Calculated properties

Q: What does HSE06 give for Li₂CoO₃ (C2/m, #12)?
A: The volume of the unit cell (24 atoms) is 189.6 Å³.

Q: What does r2SCAN give for BiCuF6 (Fm-3m)?
A: The conventional cell volume is 554.9 Å³, the number of formula units Z is 4 and the volume per atom is 17.34 Å³.

Task: estimate the r2SCAN result for Sr₂YFe₃O₉ (P3̄m1, #164).
Answer: volume of the unit cell 167.0 Å³ and number of formula units Z 1

Q: What does r2SCAN give for Co₄Pd₃ (R3̄m, #166)?
A: The cell volume (hexagonal axes) is 267.8 Å³, the number of formula units Z is 3 and the volume per atom is 12.75 Å³.

Q: What does PBE give for SnGe₂SeTe₂ (P3m1, #156)?
A: The unit cell volume is 168.6 Å³ and the number of atoms in the cell is 6.

Q: What does TM give for NaLiScSbS₄ (P2/m, #10)?
A: The volume of the unit cell is 158.2 Å³ and the number of formula units Z is 1.

Task: estimate the MACE-MPA-0 (machine-learned potential) result for Ru₂GeTa (P4/mmm, #123).
Answer: cell volume 59.43 Å³ and number of formula units Z 1

Task: estimate the r2SCAN result for Zr₆Ti₄MgAg (I4/mmm, #139).
Answer: unit cell volume (Z = 2) 493.4 Å³ and volume per atom 20.56 Å³

Task: estimate the r2SCAN+U result for CoMn2O4 (I41/amd).
Answer: unit cell volume (Z = 4) 305.2 Å³

Task: estimate the SevenNet-l3i5 (machine-learned potential) result for BaPbTi₂O₆ (Pmm2, #25) (remark: doubtful: it relaxed to a cell whose proportions differ from the given one's by over 8%).
Answer: unit cell volume 141.7 Å³ and number of atoms in the cell 10

Task: estimate the r2SCAN result for Ag₂GaBO₄ (P1, #1).
Answer: unit cell volume 590.4 Å³, number of atoms in the cell 48 and volume per atom 12.30 Å³

Task: estimate the GFN1-xTB (tight binding) result for TiMoS₄ (Pm, #6) (remark: doubtful: it relaxed to a cell whose proportions differ from the given one's by over 8%).
Answer: unit-cell volume (Z = 1) 104.5 Å³

Task: estimate the r2SCAN+rVV10 result for AuPt₃ (Pmmm, #47).
Answer: unit-cell volume 62.40 Å³ and number of formula units Z 1

Q: What does r2SCAN+rVV10 give for sulvanite-type copper vanadium selenide?
A: The volume of the unit cell (8 atoms) is 169.4 Å³.

Q: What does optB88-vdW give for SiGe (Pmma, #51)?
A: The unit cell volume is 88.77 Å³, the number of atoms in the cell is 4 and the volume per atom is 22.19 Å³.

Task: estimate the MACE-MPA-0 (machine-learned potential) result for AgZn₂Ga (P4/mmm, #123).
Answer: cell volume V (Z = 1) 65.77 Å³

Q: What does r2SCAN+U give for CoTiAs₂O₆ (P4₂/n, #86)?
A: The cell volume is 1381 Å³ and the number of atoms in the cell is 80.

Q: What does PBEsol give for W₂RuNi₂Si₄ (P3m1, #156)?
A: The volume of the unit cell (Z = 1) is 131.3 Å³.

Task: estimate the PBEsol result for Co₃Ni (Pm3̄m, #221).
Answer: unit cell volume 41.50 Å³ and number of atoms in the cell 4

Q: What does LC-ωPBE give for TaAsP (P1̄, #2)?
A: The unit cell volume is 98.02 Å³ and the number of formula units Z is 2.

Q: What does PET-OMat-S (machine-learned potential) give for Ni2Se3 (R-3c)?
A: The volume of the unit cell (hexagonal axes) is 523.2 Å³, the number of atoms in the cell is 30 and the volume per atom is 17.44 Å³.

Task: estimate the SevenNet-l3i5 (machine-learned potential) result for AuCu₂Sn (Ama2, #40) (remark: doubtful: it relaxed to a cell whose proportions differ from the given one's by over 8%).
Answer: conventional cell volume (Z = 4) 269.2 Å³ and volume per atom 16.82 Å³

Q: What does LDA give for InGaN2 (P-4m2)?
A: The cell volume is 52.54 Å³ and the number of atoms in the cell is 4.

Task: estimate the r2SCAN result for TiNiP (Pnma, #62).
Answer: cell volume (Z = 4) 147.7 Å³